Calculated properties

IrTaO4 in I41md by HSE06 (remark: without LO-TO splitting) → top zone-centre optical mode 867 cm⁻¹
Sr4CuAuAs2 in P4/mmm, no. 123 by PBEsol (remark: without LO-TO splitting) → top zone-centre optical mode 158 cm⁻¹
BaCu2In in R-3m, no. 166 by PBEsol (remark: without LO-TO splitting) → top zone-centre optical mode 201 cm⁻¹
RbAgAu2Se2 in C2/m, no. 12 by PET-OMat-S (machine-learned potential) (remark: without LO-TO splitting) → top zone-centre optical mode 239 cm⁻¹
Ge3P4 in P-43m, no. 215 by PET-OMAD-S (machine-learned potential) (remark: without LO-TO splitting) → top zone-centre optical mode 354 cm⁻¹
SiC2N6H12F6 in C2/m, no. 12 by r2SCAN+rVV10 (remark: without LO-TO splitting) → top zone-centre optical mode 3569 cm⁻¹
HfMoSn in I4/mmm, no. 139, at the lattice parameters of HfNbSn by HSE06 (remark: without LO-TO splitting) → top zone-centre optical mode 220 cm⁻¹
BaBSe3 in P1, no. 1, at the lattice parameters of BaBS3 by PBEsol (remark: without LO-TO splitting) → top zone-centre optical mode 841 cm⁻¹